DFT results

Formula; Space group; Method; Result
hexagonal Cu3Pd2Ba; P6/mmm, no. 191; DFT-r2SCAN; "interband part of Im ε(ω) at a photon energy of 3 eV 11; interband part of Im ε(ω) at a photon energy of 5 eV 4.4"
hexagonal Mo3KS3; P6_3/m, no. 176; r²SCAN+rVV10; "interband part of Im ε(ω) at a photon energy of 0.5 eV 0.00; interband part of Im ε(ω) at a photon energy of 0.75 eV 0.00; interband part of Im ε(ω) at a photon energy of 1 eV 0.00; interband part of Im ε(ω) at a photon energy of 1.25 eV 0.03; interband part of Im ε(ω) at a photon energy of 1.5 eV 2.2; interband part of Im ε(ω) at a photon energy of 2 eV 3.3"
LaNiSb; I41md; DFT-r2SCAN; "interband part of Im ε(ω) at a photon energy of 3 eV 9.7; interband part of Im ε(ω) at a photon energy of 5 eV 10"
hexagonal Ir3Lu5; P6_3/mcm, no. 193; DFT-r2SCAN; "interband part of Im ε(ω) at a photon energy of 3 eV 16; interband part of Im ε(ω) at a photon energy of 5 eV 6.9"